At the MS2 level, B2 PdAl (Pm-3m) shows a unit cell volume of 28.38 Å³ and a number of formula units Z of 1. According to PBEsol, CsTe (Pbam) has a volume of the unit cell of 341.8 Å³ and a number of atoms in the cell of 8. At the HISS level, Sc₂AgCu (Cmcm) shows a cell volume of 302.3 Å³ and a number of atoms in the cell of 16. According to SG4, HgCd₂SSe₂ (P1) has a unit cell volume (Z = 1) of 163.7 Å³. According to SevenNet-0 (machine-learned potential), Mn₃Al₃Si₂Ge (Fmm2) has a cell volume V of 457.2 Å³ and a number of atoms in the cell of 36. At the HSE06 level, EuTiO3 (I4/mcm) shows a unit cell volume (20 atoms) of 235.6 Å³. At the r2SCAN level, Co₇Al (Fm-3m) shows a unit-cell volume (32 atoms) of 355.8 Å³. At the PBE level, thortveitite-type In₂Si₂O₇ shows a unit cell volume of 274.5 Å³ and a number of atoms in the cell of 22. According to r2SCAN, ordered Na₀.₅Li₀.₅MgF₃ (Pmc2₁) has a unit cell volume (20 atoms) of 216.2 Å³. At the r2SCAN level, CoSn₄ (I4₁/acd) shows a cell volume of 899.6 Å³ and a number of formula units Z of 8. At the PET-OMat-S (machine-learned potential) level, Zr2IrZn (P21/m) shows a cell volume of 151.3 Å³, a number of atoms in the cell of 8 and a volume per atom of 18.92 Å³. At the vdW-DF level, ZrMoGeSi₃ (Amm2) shows a unit cell volume of 195.7 Å³, a number of atoms in the cell of 12 and a volume per atom of 16.31 Å³. At the PET-OMat-S (machine-learned potential) level, Si (Ia-3) shows a unit cell volume (16 atoms) of 294.7 Å³ and a volume per atom of 18.42 Å³. At the r2SCAN level, Ti₂Nb₃N₅ (I4/mmm) shows a cell volume of 205.3 Å³ and a number of formula units Z of 2. At the r2SCAN level, K3Si3B2O10Cl (P21212) shows a cell volume V (Z = 2) of 515.3 Å³ and a volume per atom of 13.56 Å³. At the r2SCAN level, magnetite (Fe₃O₄) shows a volume of the unit cell (Z = 8) of 582.4 Å³ and a volume per atom of 10.40 Å³. At the r2SCAN level, FeSi2 (Cmcm) shows a cell volume V of 148.7 Å³ and a number of formula units Z of 4. At the r2SCAN+rVV10 level, Na₃Li₂Br₃Cl₂ (I4/mmm) shows a unit cell volume of 475.0 Å³ and a number of formula units Z of 2. According to GFN1-xTB (tight binding), PtS2 (P-3m1) has a cell volume V of 48.34 Å³ and a number of formula units Z of 1. At the r2SCAN+rVV10 level, ordered InBr₀.₆Cl₀.₄ (C2/m) shows a cell volume (20 atoms) of 579.6 Å³. At the LDA level, BaMg2Cu2 (I4/mmm) shows a cell volume (10 atoms) of 215.7 Å³. According to r2SCAN, rhombohedral Sb (R-3m) has a volume of the conventional unit cell (hexagonal axes) of 189.5 Å³ and a number of atoms in the cell of 6. At the PBEsol level, Sr2IrGa (R3m) shows a volume of the conventional unit cell (hexagonal axes) of 381.7 Å³, a number of atoms in the cell of 12 and a volume per atom of 31.80 Å³. At the PBEsol+U level, Ba₃ZnP₂O (P4/mmm) shows a conventional cell volume of 210.1 Å³ and a number of atoms in the cell of 7. At the r2SCAN level, Ti₂Rh₂Co₂ZnAl (Pmmm) shows a unit cell volume (Z = 1) of 104.0 Å³. At the PBEsol level, PdSe (P42/m) shows a cell volume of 311.8 Å³, a number of atoms in the cell of 16 and a volume per atom of 19.49 Å³. At the r2SCAN level, ScWN3 (I4/m) shows a unit-cell volume (40 atoms) of 543.6 Å³ and a volume per atom of 13.59 Å³. At the r2SCAN level, Mn₂AuHg (Fm-3m) shows a cell volume V of 277.3 Å³, a number of formula units Z of 4 and a volume per atom of 17.33 Å³. According to PET-MAD-S 1.6+D3(BJ) (machine-learned potential), CdBeSSe (P3m1) has a volume of the unit cell of 82.49 Å³, a number of formula units Z of 1 and a volume per atom of 20.62 Å³. According to PBEsol, galena (PbS) (Fm-3m) has a unit cell volume of 205.6 Å³ and a number of atoms in the cell of 8. At the SevenNet-0+D3(BJ) (machine-learned potential) level, InAl6N7 (R3m) shows a cell volume V (hexagonal axes) of 468.4 Å³ and a number of formula units Z of 3. According to PBE, Mo3Ni2Si (Fd-3m) has a cell volume (Z = 16) of 1272 Å³.